Simulation summary

Q: What does r²SCAN give for OsTlRbF6 [P312]?
A: The sizes of spin moments (with spin-orbit coupling, Os) is 0.94 μB.

Task: estimate the r2SCAN+rVV10 result for amorphous silicon calcium oxide (Ca/(Si+Ca) = 0.49) (remark: a learned potential made the glass).
Answer: electronic dielectric constant 2.69 and static dielectric constant 8.95